CaLa2Zn3 (P4/mmm) by HSE06 hybrid DFT -> elastic constant C33 69.11 GPa, elastic constant C44 29.07 GPa, polycrystalline Poisson's ratio ν (Hill average) 0.232, polycrystalline P-wave velocity 3.758 km/s, isotropic aggregate VS 2.221 km/s, ΘD (elastic) 245.2 K
BaLaPd2 (P21/m) by r2SCAN meta-GGA -> wavelength at the reflectance minimum 470 nm, reflectance at the local minimum of the reflection spectrum 40 %
Ca4Hf4O11 (Pm) by HSE06 + spin-orbit coupling -> σ/τ (undoped, 900 K) 0.00043 ×10¹⁸ per Ω m s
LaCuOSe (P4/nmm) by r2SCAN meta-GGA -> electron Fröhlich coupling constant 1.49, electron polaron stabilization energy 56 meV, conduction-band polaron mass 0.82 m0, hole Fröhlich parameter αh 1.76, polaron binding energy for holes 66 meV, hole-polaron mass m_pol 1.2 m0
ZnPtO3 (R-3), holes by r2SCAN + spin-orbit coupling -> Seebeck coefficient S at T = 300 K and doping concentration 1e+18 cm⁻³ 734 μV/K, Seebeck coefficient S at T = 300 K and doping concentration 1e+19 cm⁻³ 536 μV/K, Seebeck coefficient S at T = 300 K and doping concentration 1e+20 cm⁻³ 339 μV/K, Seebeck coefficient S at T = 300 K and doping concentration 1e+21 cm⁻³ 156 μV/K
GaBrCl (C2/m) by r2SCAN+rVV10 -> effective mass mn* for electrons 6° away from the a axis 0.26 m0, electron effective mass at 6° from the normal to the ab plane 0.69 m0, electron effective mass along [010] 1.0 m0
Sr2Pt3AgSb4 (P-4m2) by r2SCAN meta-GGA -> ε2 at 3 eV excluding the intraband (Drude) term 10, ε2 at 5 eV excluding the intraband (Drude) term 7.3
EuRu2P2 (I4/mmm) by r2SCAN meta-GGA -> B0 90 GPa
La6VN (P4/nmm) by r2SCAN meta-GGA -> maximum local magnetic moment 2.30 μB, magnetization 0.00 T, unsigned degree of spin polarisation at EF 0.00 %, E(lowest non-FM order) − E(FM) -240 meV per magnetic atom
Ag2PO3F (C2/c) by r2SCAN + spin-orbit coupling (remark: The undoped crystal's own electrons and holes change the coefficient by 10 μV/K or more up to 10¹⁸ per cm³ at 900 K, and the second set's often at heavier doping and lower temperature too. Those values hang on the gap, and on giving electrons and holes the same relaxation time. r2SCAN usually makes a gap too narrow. HSE06 gives these bands a gap of 2.65 eV; The holes are so heavy that they may hop rather than move in bands, which the calculation assumes) -> intrinsic σ/τ along the most conductive axis at 900 K 0.0042 ×10¹⁸ per Ω m s, electrical conductivity divided by relaxation time (undoped, second-best conducting axis, 900 K) 0.0035 ×10¹⁸ per Ω m s, smallest principal value of intrinsic σ/τ at 900 K 0.0033 ×10¹⁸ per Ω m s
La6Ag2Au (P-3m1) by r2SCAN meta-GGA -> reflectance at 450 nm 57 %, reflectance at 550 nm 66 %, reflectance at 633 nm 67 %, reflectance at 650 nm 67 %
Ce2(CN2)NCl (Cmmm) by r2SCAN meta-GGA -> distance to the convex hull 0.0 meV/atom, cohesive energy 6.01 eV per atom, ρ 5.01 g/cc
Ga2Al4P3Sb3 (P-4m2), P-4m2 order with 22% unlike pairs by TASK (remark: doubtful) -> CBM effective mass 0.25 m0
Ag2Cu (P4/mmm) by HSE06 hybrid DFT -> D(E) averaged from about 0.2 eV below to about 0.2 eV above EF 0.233 states/eV per atom
Sc2RuPdGa4 (Amm2) by r2SCAN meta-GGA -> plasma energy ħω_p 3.93 eV, Fermi-surface rms average of vF 3.88 ×10⁵ m/s, figure of merit ρ0λ 13.4 ×10⁻¹⁶ Ω m², ħω_p,min 3.20 eV, ħω_p (max) 4.57 eV, ρλ along the most favorable axis 10.1 ×10⁻¹⁶ Ω m²
LaSbTe (Pnma) by HSE06 hybrid DFT -> calculated electronic band gap 0.43 eV